- ScAsS$_{3}$Se (space group P1), on the lattice of GaAsS3Se: PBEsol (remark: without LO-TO splitting) highest Γ-point phonon frequency 384 cm^-1
- CoNi$_{3}$Cu intermetallic (space group R3m): HSE06 calculated bandgap energy 0.0 eV